Computed values

Ru2Co3PtAl2 [Pmmm, orthorhombic] by PBEsol+DMFT → largest lasting magnetic moment of any d shell in the paramagnetic regime 0.466 μB, largest instantaneous d-shell magnetic moment 1.540 μB, quasiparticle mass renormalization 1.558
SrCuF4 [Cmcm, orthorhombic] by PBEsol+DMFT → largest lasting magnetic moment of any d shell in the paramagnetic regime 0.956 μB, largest instantaneous d-shell magnetic moment 0.979 μB
kullerudite (NiSe2), (001) surface, film 7.3 angstroms in thickness by PBEsol+DMFT → largest lasting magnetic moment of any d shell in the paramagnetic regime 0.217 μB, largest instantaneous d-shell magnetic moment 1.087 μB
SrMnCoP2 [I-4m2, tetragonal], lattice parameters set to SrMnIrP2 values by PBEsol+DMFT → largest lasting magnetic moment of any d shell in the paramagnetic regime 0.582 μB, largest instantaneous d-shell magnetic moment 2.063 μB, quasiparticle mass renormalization 1.454
ZnRhCo2C [P4/mmm] by PBEsol+DMFT → largest lasting magnetic moment of any d shell in the paramagnetic regime 0.503 μB, largest instantaneous d-shell magnetic moment 1.473 μB, quasiparticle mass renormalization 2.144
Mn4Fe3Ni [I4/mmm, tetragonal] by PBEsol+DMFT → largest lasting magnetic moment of any d shell in the paramagnetic regime 2.481 μB, largest instantaneous d-shell magnetic moment 2.975 μB
W2Cr2CN3 [P-6m2] by PBEsol+DMFT → largest lasting magnetic moment of any d shell in the paramagnetic regime 0.304 μB, largest instantaneous d-shell magnetic moment 1.929 μB
TiSeTe [P2_1/m, monoclinic] by PBEsol+DMFT → largest lasting magnetic moment of any d shell in the paramagnetic regime 0.092 μB, largest instantaneous d-shell magnetic moment 1.509 μB, quasiparticle mass renormalization 1.128